Computed values

r2SCAN predicts that Ca₂In in #62 has an energy above hull of 0.0 meV/atom, a cohesive energy of 2.66 eV/atom, a states at Fermi level of 0.65 per eV per atom, an unenhanced Sommerfeld coefficient of 4.62 mJ/(mol K²) and a density of 3.36 g/cm³.

r2SCAN predicts that L12 Ni3Ge in Pm-3m has an isochoric heat capacity (50 K) of 18.0 J/(mol K), an isochoric heat capacity (100 K) of 55.2 J/(mol K), an isochoric heat capacity (200 K) of 84.4 J/(mol K), an isochoric heat capacity (298 K) of 92.4 J/(mol K), an isochoric heat capacity (600 K) of 98.0 J/(mol K) and an isochoric heat capacity (1000 K) of 99.2 J/(mol K).

r2SCAN predicts that ordered Ta₁.₅Nb₁.₅Rh in #25 has an energy above hull of 0.0 meV/atom, a cohesive energy of 7.10 eV/atom, a states at Fermi level of 0.46 per eV per atom, an unenhanced Sommerfeld coefficient of 4.32 mJ/(mol K²), a density of 12.54 g/cm³ and a formation energy with spin-orbit coupling of -0.344 eV/atom.

r2SCAN predicts that Sr₃Rh₆As₅ in #59 has an energy above hull of 21 meV/atom, a cohesive energy of 4.59 eV/atom, a states at Fermi level of 0.41 per eV per atom, an unenhanced Sommerfeld coefficient of 13.6 mJ/(mol K²) and a density of 7.82 g/cm³.

PBEsol+DMFT gives PtRh in #187 an electronic heat capacity coefficient γ of 11.960 mJ/(mol K²).

r2SCAN gives ThAg₂P₂ in #164 a vibrational entropy (50 K) of 29.0 J/(mol K), a vibrational entropy (100 K) of 75.0 J/(mol K), a vibrational entropy (200 K) of 143.0 J/(mol K), a vibrational entropy (298 K) of 188.5 J/(mol K), a vibrational entropy (600 K) of 273.0 J/(mol K) and a vibrational entropy (1000 K) of 336.0 J/(mol K).

r2SCAN predicts that La₄AlSnO in #63 has an energy above hull of 83 meV/atom, a cohesive energy of 4.90 eV/atom, a states at Fermi level of 0.73 per eV per atom, an unenhanced Sommerfeld coefficient of 11.97 mJ/(mol K²), a density of 5.77 g/cm³ and a formation energy with spin-orbit coupling of -1.273 eV/atom.

r²SCAN with the coupling to phonons predicts that fluorite-type cobalt disilicide has a Sommerfeld coefficient γ in r2SCAN, with any correction for spin-orbit coupling of 3.15 mJ/(mol K²). When it is measured, the Sommerfeld coefficient is 3.69 mJ/(mol K²) (low-temperature specific heat).